DFT results

| Formula | Symmetry | Method | Total magnetic moment per formula unit [μB] |
|---|---|---|---|
| RbKWO4 | C2/m | r2SCAN meta-GGA | 0.00 |